formula & space group & case & functional & strain along the (11-20) plane normal [%] \\
\hline
wurtzite silicon carbide & - & -1.6% biaxial strain in the (11-20) plane & DFT (PBEsol) & 0.599 \\
Al3NP2 & P3m1 & +0.8% biaxial strain in the (11-20) plane & r2SCAN meta-GGA & -0.566 \\